[r2SCAN+D3(BJ)-ATM] Li₂AcBS₄ (No. 121): volume = 19 Å³/atom
[r2SCAN] TaNbC₂ (No. 123): volume = 11 Å³/atom
[rev-vdW-DF2] BaCa2Bi3 (Pmmm): volume = 33 Å³/atom
[PET-OMat-S (machine-learned potential)] La₂Ni₃MnSi₄ (No. 115): volume = 16 Å³/atom
[rev-vdW-DF2] SbB₂NAs₂ (No. 44), 3 GPa: volume = 15 Å³/atom